DFT results

[HSE06 hybrid DFT] Mg4InPTe4 (Imm2): magnetic moment = 0.00 μB per formula unit
[r2SCAN meta-GGA] Sc3Zr (P6_3/mmc): magnetic moment = 1.71 μB per formula unit
[r2SCAN meta-GGA] ZnTh(BO3)2 (I-42d): magnetic moment = 0.00 μB per formula unit
[r2SCAN meta-GGA] Ag7Ni3 (C2/m) (remark: another spin order may be lower): magnetic moment = 1.77 μB per formula unit
[HSE06 hybrid DFT] ScMnPt2 (I4/mmm): magnetic moment = 4.61 μB per formula unit
[r2SCAN meta-GGA] Ti3Fe3CoAl (Pmm2) (remark: the magnetic order is undecided): magnetic moment = 0.07 μB per formula unit
[r2SCAN meta-GGA] Cs2RuI6 (Fm-3m) (remark: another spin order may be lower): magnetic moment = 2.00 μB per formula unit
[r2SCAN+U] Rb2NiF5 (P4/mmm): magnetic moment = 0.00 μB per formula unit
[r2SCAN+rVV10] BiIrO3 (Pnma): magnetic moment = 0.00 μB per formula unit
[r2SCAN meta-GGA] Mg3MnTe4 (P-3m1): magnetic moment = 0.00 μB per formula unit
[r2SCAN meta-GGA] CaTiSe2 (R-3m): magnetic moment = 0.00 μB per formula unit
[r2SCAN meta-GGA] Rb2UPoO6 (Fm-3m): magnetic moment = 0.00 μB per formula unit
[r2SCAN meta-GGA] Y4PtCu3 (Pmm2): magnetic moment = 0.00 μB per formula unit
[r2SCAN+rVV10] NaAcTe2 (R-3m): magnetic moment = 0.00 μB per formula unit
[HSE06 hybrid DFT] Rb2Sb4O11 (C2/m): magnetic moment = 0.00 μB per formula unit
[r2SCAN+D3(BJ)-ATM] CaZnVO4 (Imma) (remark: another spin order may be lower): magnetic moment = 1.00 μB per formula unit